DFT results

| formula | symmetry | system | method | result |
|---|---|---|---|---|
| As4SiTe7 | P-3m1, #164 | - | GW (G0W0@HSE06) | calculated band gap 0.3 eV |
| GeS5Sr2Zr | Cmc2_1, #36 | - | r2SCAN+SOC | valence-band spin splitting 0.00 meV; spin splitting of the conduction band 0.00 meV |
| FeLa2Mn3Si4 | P-4m2, #115 | - | r2SCAN | 5d-projected local density of states at the Fermi level per eV per lanthanum atom 0.22; 4f-projected local density of states at the Fermi level per eV per lanthanum atom 0.047; 3d-projected local density of states at the Fermi level per eV per manganese atom 0.30; 3d-projected local density of states at the Fermi level per eV per iron atom 0.64; 3p-projected local density of states at the Fermi level per eV per silicon atom 0.10 |
| NiPt2Zr | P4/mmm, #123 | - | r2SCAN | B_0 223 GPa |
| CdCl2IIn | P2_1/m, #11 | - | r2SCAN+rVV10 | energy above the ground-state hull 68 meV/atom; cohesive energy 2.61 eV per atom; density ρ 4.70 g cm⁻³; spin-orbit-corrected formation energy per atom -0.990 eV per atom |
| Cu3Fe | P4/mmm, #123 | - | HSE06 | elastic constant C33 142.8 GPa; elastic constant C44 59.03 GPa; largest local spin magnetic moment μ_spin 3.489 Bohr magnetons; Hill-averaged Poisson ratio 0.339 |
| Y3PtSi3 | C2/m | - | r2SCAN | 4d orbital population per Y atom (occupied states) 2.1; DOS-weighted average of E − E_F over occupied Y 4d states -2.31 eV; 5d orbital population per Pt atom (occupied states) 8.9; DOS-weighted average of E − E_F over occupied Pt 5d states -4.02 eV; 3p orbital population per Si atom (occupied states) 3.0; DOS-weighted average of E − E_F over occupied Si 3p states -3.05 eV |
| YNiSb | F-43m | holes | HSE06+SOC | (S²σ/τ)_max at T = 300 K 4.9 ×10¹⁰ W/(m K² s); (S²σ/τ)_max at T = 600 K 17 ×10¹⁰ W/(m K² s); (S²σ/τ)_max at T = 900 K 34 ×10¹⁰ W/(m K² s) |